DFT results

Q: What does r2SCAN, for the best-conducting or the mean polarisation give for trigonal Zr2CCl2 (P-3m1, #164) (remark: above a zero of ε1 at 2.42 eV that is too damped to count)?
A: The energy of the lowest plasmon for the best-conducting or the mean polarisation is 9.94 eV.

Q: What does r2SCAN, for the best-conducting or the mean polarisation give for hexagonal Ru3Mo (P-6m2, #187) (remark: above a zero of ε1 at 1.17 eV that is too damped to count)?
A: The energy of the lowest plasmon for the best-conducting or the mean polarisation is 10.95 eV.